Calculated properties

* Ge4As7N (space group R3), on the lattice of Si4As7N: PET-OMat-S (machine-learned potential) lowest optical phonon at the zone centre (negative if imaginary) -34.07 cm⁻¹
* Tl2Ag2GeTe4 (space group Fmm2): r2SCAN+rVV10 shifted to the HSE06 gap calculated onset above band gap 0.46 eV, onset of direct absorption at 10 per μm 1.68 eV, direct absorption at 589 nm 30 per μm, efficiency of an ideal solar cell 0.5 μm thick by direct absorption 18.4 %
* diamond-cubic Ge (space group Fd-3m), In on Ge's site next to interstitial F: DFT-r2SCAN binding energy (positive if they attract) (In_Ge(-1) + F_i(+1) → In_Ge–F_i(0)) 0.65 eV, binding energy (positive if they attract) (In_Ge(-1) + F_i(-1) → In_Ge–F_i(-2)) -0.22 eV
* tetragonal NbPd₆Sn (space group P4/mmm, no. 123): DFT-r2SCAN elastic constant (C11) 264 GPa, elastic constant (C12) 148 GPa, elastic constant (C13) 146 GPa, elastic constant (C33) 249 GPa, elastic constant (C44) 78.9 GPa, elastic constant (C66) 99.1 GPa